Compound  Space group  Theory  Remark  Magnetic moment [μB/formula unit]
NiWF₆  No. 148  rev-vdW-DF2  -  0.00
calcium niobium oxynitride  No. 26  r²SCAN  -  0.00
Ca3Sc8In3S16  C2/m  r2SCAN+rVV10  -  0.00
rock-salt ThN  Fm-3m  r²SCAN  -  0.00
B1 uranium monoarsenide  -  HISS  another spin order may be lower  2.83
Tb2FeCo3  R-3m  r²SCAN  4f moments left out  4.97
monoclinic lanthanum orthophosphate  -  HSE06  -  0.00
FePt2Cu  P4/mmm  r²SCAN  not the ground state  4.22
V₂O₄F  No. 8  r2SCAN+U+rVV10  -  0.00
Cu₈Si  No. 139  r²SCAN  -  0.00
Co₆Ge₂Si  No. 38  r²SCAN  -  0.00
Sr₂AgCu₂V₃O₁₂  No. 15  r2SCAN+U  -  0.00
PaTl₂Po₃  No. 12  r2SCAN+rVV10  -  1.00
O3-potassium chromium disulfide  -  LDA  -  3.0
WCoFe₆  No. 69  OFR2  another spin order may be lower  7.95
rhombohedral CrCl3  R-3  MS2  -  3.0
Mo₂Co₃Ni  No. 187  HSE06  another spin order may be lower  6.57
Sr₂Ni₂Cd  No. 15  PBE  -  0.00
Heusler Co2TiAl  Fm-3m  PBE  -  1.0
KRuO₃  No. 148  r2SCAN+rVV10  -  3.0
ScTa5C5  C2/m  r²SCAN  -  0.00
RbCd₂Zn₂Sb₃  No. 194  r2SCAN+rVV10  -  0.00
Ta₃Bi  No. 223  r2SCAN+rVV10  -  0.00
Zr₂V₃IrGa₂  No. 44  HSE06  another spin order may be lower  6.11